Computed values

Calculations on TaHfVC₃ (space group I4mm, #107) with PET-MAD-S 1.6 (machine-learned potential) yield a unit cell volume (Z = 2) of 130.9 Å³ and a volume per atom of 10.91 Å³.

Calculations on ZrRb₂Cl₄Br₂ (space group I4/m, #87) with PBEsol yield a unit cell volume (Z = 2) of 554.3 Å³.

With PET-MAD-S 1.6 (machine-learned potential), we obtain for Sn₃SSe₂ (space group Cmcm, #63) a unit-cell volume (Z = 4) of 650.0 Å³.

With MACE-MPA-0 (machine-learned potential), we obtain for Ac₂CdO₄ (space group I4/mmm, #139) a unit cell volume of 238.7 Å³, a number of formula units Z of 2 and a volume per atom of 17.05 Å³.

With PET-OMat-S (machine-learned potential), we obtain for MoTa₅ (space group P-1, #2) a conventional cell volume of 106.8 Å³, a number of formula units Z of 1 and a volume per atom of 17.81 Å³.

With PBEsol, we obtain for TiMn₂CoO₆ (space group R3, #146) a cell volume (hexagonal axes, 30 atoms) of 287.0 Å³.

Calculations on SnGaMnCr₃ (space group P4mm, #99) with r²SCAN yield a unit cell volume (6 atoms) of 77.82 Å³ and a volume per atom of 12.97 Å³.

Calculations on stannic oxide (space group P3₂21, #154) with PW91 yield a unit cell volume of 152.8 Å³ and a number of formula units Z of 3.

With MACE-MPA-0 (machine-learned potential), we obtain for BiNi₂LaC (space group Cmcm, #63) a volume of the conventional unit cell of 369.1 Å³ and a number of formula units Z of 4.

Calculations on VScBa₂O₆ (space group Fm-3m, #225) with r²SCAN yield a unit-cell volume of 520.8 Å³ and a number of atoms in the cell of 40.

Calculations on Si₂CGe (space group P-6m2, #187) with LDA yield a unit cell volume (Z = 1) of 79.47 Å³ and a volume per atom of 19.87 Å³.

With vdW-DF2, we obtain for Zn₃MgNa₂Rb₂As₄ (space group Fmm2, #42) a unit-cell volume (48 atoms) of 1328 Å³.

With PBEsol, we obtain for Co8Li3ZnGe4 (space group I4/mmm) a volume of the unit cell (32 atoms) of 354.7 Å³.

Calculations on PtAgBi2 (space group P-3m1) with HSEsol yield a unit cell volume (4 atoms) of 94.69 Å³.

Calculations on V6Si4O17 (space group P1) with r²SCAN+U yield a cell volume V of 325.9 Å³ and a number of atoms in the cell of 27.

With r²SCAN+rVV10, we obtain for Ba4Zn4N (space group I4/mmm) a cell volume V (18 atoms) of 529.9 Å³.

With r²SCAN+U, we obtain for V₂NpRbO₈ (space group C2/m, #12) a cell volume (Z = 2) of 450.7 Å³.

With optB88-vdW, we obtain for GaAlAu₂Mg₂ (space group P-4m2, #115) a unit cell volume of 121.4 Å³ and a number of formula units Z of 1.

With LDA, we obtain for Al₂CoFe (space group I4/mmm, #139) a cell volume V of 87.91 Å³ and a number of formula units Z of 2.

Calculations on TiMg₂GeO₆ (space group R3, #146) with SevenNet-l3i5 (machine-learned potential) yield a unit cell volume (hexagonal axes) of 309.9 Å³ and a number of atoms in the cell of 30.

Calculations on SnLi₂ (space group P6/mmm, #191) with r²SCAN yield a unit cell volume of 55.98 Å³ and a number of atoms in the cell of 3.

With vdW-DF-cx, we obtain for PtWS4 (space group P2/m) a unit cell volume of 110.7 Å³ and a number of formula units Z of 1.

Calculations on CoMgB (space group P4/nmm, #129) with r²SCAN yield a unit cell volume (6 atoms) of 69.27 Å³ and a volume per atom of 11.55 Å³.

Calculations on MoTiSe₂Te₂ (space group P-6m2, #187) with LDA yield a unit cell volume of 134.1 Å³, a number of atoms in the cell of 6 and a volume per atom of 22.35 Å³.